Pd2B(101)/BaAl2O4(10-10) stack by r2SCAN+rVV10 (remark: this method failed a lab check: work of separation) → work of interfacial separation 1.43 J/m2
Sb2Te3(0001)/As2S3(010) stack by r2SCAN+rVV10 → work of interfacial separation 0.264 J/m2, minimum interfacial distance 3.38 angstrom, interfacial dipole energy -0.137 eV
Pd3S(110)/TaRu(101) stack by r2SCAN+rVV10 → work of interfacial separation 3.65 J/m2, minimum interfacial distance 2.29 angstrom, contact potential difference 0.37 eV
Cr2O3(01-12)/SiC(110) (F-43m) stack by r2SCAN+rVV10 → work of interfacial separation 2.03 J/m2, minimum interfacial distance 1.47 angstrom, interfacial dipole energy -1.43 eV